Simulation summary

Formula, Space group, Method, Result
Sr2TiRuO6, I4/m, r²SCAN, average Bader volume of Sr 15.5 Å³; average Bader volume of Ti 6.8 Å³; average Bader volume of Ru 10.1 Å³; average Bader volume of O 12.0 Å³
Cs6Cr2O7, P21/c, r²SCAN+U, average Bader volume of Cs 34.3 Å³; average Bader volume of Cr 8.4 Å³; average Bader volume of O 17.9 Å³
KNp(SO4)2, "P-1, #2", r²SCAN+U, average Bader volume of K 18.1 Å³; average Bader volume of Np 18.5 Å³; average Bader volume of S 3.4 Å³; average Bader volume of O 14.5 Å³
La4MgAg3, "Pmmm, #47", r²SCAN, average Bader volume of La 26.9 Å³; average Bader volume of Mg 24.2 Å³; average Bader volume of Ag 32.3 Å³